[PBEsol+DMFT] Ni3Al (trinickel aluminide) [#225]: γ = 7.204 mJ/(mol K²) [measured: Ni3Al (Cu3Au type, Pm-3m): Sommerfeld coefficient 26 mJ/(mol K²)]
[PBEsol+DMFT] Ir5Cu2Ni [R-3m]: γ = 26.752 mJ/(mol K²)
[PBEsol+DMFT] NiAu [#129], (001) slab, 20.8 Å thick layer: γ = 18.190 mJ/(mol K²)
[PBEsol+DMFT] ScNiGa [#74]: γ = 4.614 mJ/(mol K²)
[PBEsol+DMFT] Zr2NbAu [#123], (110) slab, 4.8 Å thick layer: γ = 13.804 mJ/(mol K²)
[PBEsol+DMFT] VMn2Ge [#123]: γ = 18.112 mJ/(mol K²)
[PBEsol+DMFT] Ni3AgSn2Sb [Cm], +3% biaxial strain in the (100) plane: γ = 8.659 mJ/(mol K²)
[PBEsol+DMFT] NiCuIn4 [#123]: γ = 5.298 mJ/(mol K²)
[PBEsol+DMFT] Y6FeSb2 [#189]: γ = 27.990 mJ/(mol K²)
[PBEsol+DMFT] ScNb2O6 [#14]: γ = 13.275 mJ/(mol K²)
[PBEsol+DMFT] TiIr [#65]: γ = 3.812 mJ/(mol K²)
[PBEsol+DMFT] MgNb5O12 [#5]: γ = 30.02 mJ/(mol K²)
[PBEsol+DMFT] Zr2V2SiGe [I4mm]: γ = 9.666 mJ/(mol K²)
[PBEsol+DMFT] MnMoP2 [#194]: γ = 30.400 mJ/(mol K²)
[PBEsol+DMFT] HfMoSn [I4mm]: γ = 1.839 mJ/(mol K²)
[PBEsol+DMFT] CdRhBr6 [#148]: γ = 23.512 mJ/(mol K²)
[PBEsol+DMFT] Pt4Ni6LiAu [#139], in the Pt4Pd6LiAu lattice: γ = 124.6 mJ/(mol K²)
[PBEsol+DMFT] V4ZnC2S [#187], (11-20) slab, 4.5 Å thick layer: γ = 16.112 mJ/(mol K²)
[PBEsol+DMFT] Mo2C (molybdenum hemicarbide) [#166], (11-20) slab, 5.9 Å thick layer: γ = 6.927 mJ/(mol K²)
[PBEsol+DMFT] Cr3NiP4 [#8]: γ = 29.136 mJ/(mol K²)
[PBEsol+DMFT] TaCo2In [#225], (110) slab, 8.6 Å thick layer: γ = 18.064 mJ/(mol K²)
[PBEsol+DMFT] Ti3Pt5 [#10]: γ = 31.008 mJ/(mol K²)
[PBEsol+DMFT] Ta2W9Mo [#164], -1.6% isotropic strain within the (11-20) plane: γ = 9.89 mJ/(mol K²)
[PBEsol+DMFT] MnNi3S4 [P-43m], -0.75% biaxial strain in the (110) plane: γ = 9.728 mJ/(mol K²)